Formula  Symmetry  Theory  Remark  Final-state energy E$_{FS}$ for N$_2$ dissociation (adjacent fragments, RPBE) [eV]
(010) YNiGa$_2$ surface  Cmcm  RPBE  on (010), next to Ga, Ni and Y  0.07